{"compound": "hexagonal SiSn", "space_group": "P63/mmc", "method": "GGA-PBE", "unit cell volume [Å³]": 91.49, "number of formula units Z": 2, "volume per atom [Å³]": 22.87}
{"compound": "tetragonal YRh2NiB", "space_group": "P4/mmm", "method": "HSE06", "cell volume (5 atoms) [Å³]": 68.75}
{"compound": "tetragonal CrIr", "space_group": "P4/mmm", "method": "MACE-MPA-0 (machine-learned potential)", "unit cell volume [Å³]": 26.63, "number of formula units Z": 1, "volume per atom [Å³]": 13.32}
{"compound": "rhombohedral YInO3", "space_group": "R32", "method": "AM05", "unit cell volume (hexagonal axes, 30 atoms) [Å³]": 409.1}
{"compound": "tetragonal Ta4SiH5", "space_group": "P4/nmm", "method": "r²SCAN", "volume of the conventional unit cell (20 atoms) [Å³]": 195.0}
{"compound": "monoclinic TaNO", "space_group": "C2/m", "method": "MACE-MPA-0 (machine-learned potential)", "conventional cell volume [Å³]": 332.7, "number of formula units Z": 8}
{"compound": "Ni3Ga2Sb4", "space_group": "P-3m1", "method": "r2SCAN+rVV10", "conventional cell volume [Å³]": 177.1, "number of atoms in the cell": 9, "volume per atom [Å³]": 19.68}
{"compound": "BaMg3TiN4", "space_group": "Cm", "method": "r2SCANh", "cell volume V [Å³]": 249.1, "number of atoms in the cell": 18}
{"compound": "tetragonal Ni12AlSi3", "space_group": "P4/mmm", "method": "r²SCAN", "cell volume V [Å³]": 168.4, "number of formula units Z": 1, "volume per atom [Å³]": 10.53}
{"compound": "hexagonal TiSe", "space_group": "P63/mmc", "method": "MACE-MPA-0 (machine-learned potential)", "conventional cell volume (4 atoms) [Å³]": 69.12}
{"compound": "monoclinic VMo3N2", "space_group": "C2/m", "method": "GGA-PBE", "unit cell volume [Å³]": 285.4, "number of atoms in the cell": 24}
{"compound": "monoclinic InBrF", "space_group": "C2/m", "method": "PET-OMat-S+D3(BJ) (machine-learned potential)", "cell volume (12 atoms) [Å³]": 309.9}
{"compound": "tetragonal NiAu2Zn", "space_group": "I-4m2", "method": "HSEsol", "cell volume V [Å³]": 115.0, "number of formula units Z": 2, "volume per atom [Å³]": 14.38}
{"compound": "hexagonal Ge3Si3N8", "space_group": "P-6", "method": "r²SCAN", "cell volume [Å³]": 158.4, "number of formula units Z": 1, "volume per atom [Å³]": 11.31}
{"compound": "trigonal NiCu2", "space_group": "P-3m1", "method": "r²SCAN", "volume of the conventional unit cell (3 atoms) [Å³]": 33.06}
{"compound": "TaW2Ru", "space_group": "F-43m", "method": "LDA", "volume of the unit cell (Z = 4) [Å³]": 243.6}